DFT results

SrAl4O7 [C2/c], O vacancy, site 4e at 0 0.47 0.25 by DD-RSH-CAM (remark: further charges may be stable) → (0/2+) CTL above the VBM 4.97 eV, (0/2+) CTL below the CBM 3.08 eV
Ga2P3O9F3 [P6_3/m, No. 176] by DFT (r2SCAN) → rms vibrational amplitude of gallium along a single axis at T = 298 K 0.088 Å, rms vibrational amplitude of phosphorus along a single axis at T = 298 K 0.079 Å, rms vibrational amplitude of oxygen along a single axis at T = 298 K 0.109 Å, rms vibrational amplitude of fluorine along a single axis at T = 298 K 0.128 Å
diamond-cubic Ge [Fd-3m], interstitial Au, in the growth that favours it most by r2SCAN with HSE06 band edges → formation energy with the Fermi level at midgap 2.76 eV
Al2RhNi [R3m, No. 160] by hybrid DFT (HSE06) → atomic volume 13.6 Å^3/atom
ordered KAl0.5In0.5Te2 [I-42m, No. 121] by SevenNet-0 (machine-learned potential) → lowest optical-branch frequency at the BZ center (negative for an imaginary mode) 43.31 cm-1
Pb(OH)Cl [C2/m], holes by r2SCAN + SOC → Seebeck coefficient α for a doping density of 1e+18/cm³ at 900 K 727 μV/K, Seebeck coefficient α for a doping density of 1e+19/cm³ at 900 K 529 μV/K, Seebeck coefficient α for a doping density of 1e+20/cm³ at 900 K 331 μV/K, Seebeck coefficient α for a doping density of 1e+21/cm³ at 900 K 143 μV/K
MnCe2BaN4 [Cmcm, No. 63] by r2SCAN shifted to the HSE06 gap → RI at 589 nm (along a) 3.53, refractive index at 589 nm for light polarized along b 3.64, c-axis refractive index at 589 nm 3.66
C21H16NOP [P-1, No. 2] by r2SCAN+rVV10 → Vzz at the N nucleus -4.91 ×10²¹ V/m², EFG asymmetry parameter η at the N site 0.63, absolute value of the nuclear quadrupole coupling constant of nitrogen 2.43 MHz, highest zero-field quadrupole resonance frequency of the N nuclei 2.20 MHz
RhRuY [Imma, No. 74] by DFT (r2SCAN) → reflectivity at 450 nm 61 %, reflectivity at 550 nm 65 %, reflectivity at 633 nm 68 %, reflectivity at 650 nm 68 %
Ca2Ge7O16 [P-4b2, No. 117], Ge antisite on the Ca site, in the growth that favours it most by r2SCAN with HSE06 band edges (remark: further charges may be stable) → formation energy in the +2 charge state with the Fermi level at the valence band maximum -2.74 eV, formation energy in the +1 charge state with the Fermi level at the valence band maximum -0.60 eV, formation energy in the 0 charge state with the Fermi level at the valence band maximum 1.57 eV
amorphous Zn0.6Al0.4O1.2 by r2SCAN+rVV10 (remark: a learned potential made the glass; this method failed its lab check; its conductivities tend to be low) → vibrational thermal conductivity at 600 K in the Allen–Feldman model 0.970 W/m·K
Au7Ag2Cu2 [Imm2, No. 44] by DFT (r2SCAN) → ρλ product along the least favorable axis 12.6 ×10⁻¹⁶ Ω m²
GaTi2Ge3 [Amm2, No. 38] by hybrid DFT (HSE06) → compression modulus 124 GPa
monoclinic ZrO2 [P2_1/c, No. 14], Ge replacing Zr paired with La replacing Zr by PBE0 → association energy (Ge_Zr^× + La_Zr^× -> (Ge_Zr-La_Zr)^×, positive means attraction) 0.98 eV, association energy (Ge_Zr^× + La_Zr′ -> (Ge_Zr-La_Zr)′, positive means attraction) 0.59 eV, association energy (Ge_Zr′′ + La_Zr′ -> (Ge_Zr-La_Zr)′′′, positive means attraction) -0.14 eV
CsBr3 [Pnma, No. 62], free holes by HSE06 + SOC → Seebeck coefficient α for a doping density of 1e+18/cm³ at 300 K 702 μV/K, Seebeck coefficient α for a doping density of 1e+19/cm³ at 300 K 503 μV/K, Seebeck coefficient α for a doping density of 1e+20/cm³ at 300 K 306 μV/K, Seebeck coefficient α for a doping density of 1e+21/cm³ at 300 K 118 μV/K
Nb3Sb [Pm-3n], (111) surface by DFT-PBEsol → WF 3.86 eV
Ir3Rh13 [Amm2, No. 38] by DFT (r2SCAN) → calculated band gap Eg 0.00 eV
Zn3AuNi2ZrHf2 [Amm2, No. 38] by DFT (r2SCAN) → Re(ε) at 633 nm 12, imaginary part of the dielectric function at 633 nm 31
ScRh2Zn [P4/mmm] by DFT (r2SCAN) → distance between the nearest rhodium and zinc atoms 2.63 Å, distance between the nearest scandium and rhodium atoms 2.73 Å
ordered HgSn0.5Si0.5P2 [I-4, No. 82], Li interstitial defect by DFT (r2SCAN) (remark: sensitive to the k-mesh, may include the filling of a band) → Li binding energy (one added atom) -0.01 eV, intercalation voltage for one added Li atom -0.01 V
Mn2CaP2 [P2_1/m, No. 11] by PET-OMat-S (machine-learned potential) → lowest optical-branch frequency at the BZ center (negative for an imaginary mode) 116.3 cm-1
In4Au2EuCa [Amm2, No. 38] by DFT (r2SCAN) → electronic DOS at the Fermi energy 0.37 per eV per atom
RuMn2C6As6 [P-31m, No. 162] by mTASK (remark: not the ground state) → total magnetic moment per atom 0.00 Bohr magnetons per atom
Ca2PtBi [P4/mmm] by r2SCAN+rVV10 → volume-specific absorption cross-section σ_abs/V of a small sphere in H₂O (400–700 nm) 35 μm²/μm³, volume-specific absorption cross-section σ_abs/V of a small sphere in H₂O (700–1350 nm) 2.3 μm²/μm³
HgCs2AsI6 [Fm-3m, No. 225] by r2SCAN+rVV10 → formation energy -0.86 eV/atom
PbNiO3 [R-3], start: HSE06 by DFT (HSE06) → HSE06 generalized Kohn–Sham gap underlying the G₀W₀ calculation 1.16 eV
amorphous SiCNH (atomic ratio Si:C:N:H = 43:9:27:21, 2.401 g/cm3) by DFT (r2SCAN) (remark: a learned potential made the glass) → static dielectric constant 9.276
ZrCrP [Pnma] by DFT (r2SCAN) (remark: metallic, and in good metals electrons carry most of the heat) → Pugh's ratio B/G 1.36, compressional wave velocity 6.83 km s⁻¹, sound velocity vT (shear mode) 4.16 km s⁻¹, mean acoustic wave velocity 4.59 km s⁻¹, Debye temperature TD 550 K, theoretical minimum κL 1.4 W/m·K
CaPt2O6 [P-31m] by DFT (r2SCAN) → compression modulus 108 GPa
FeIr5 [Cmmm] by r2SCAN + SOC → MAE/V 5.56 MJ/m³, MCA energy 2.9 meV per magnetic atom
TiVInC [P63mc] by DFT (r2SCAN) → log-log slope of magnetic moment versus volume 3.58, incompressibility K 140 GPa
Ti4La4BaO15 [P-3c1, No. 165] by DFT (r2SCAN) → atomic volume 12.4 Å^3/atom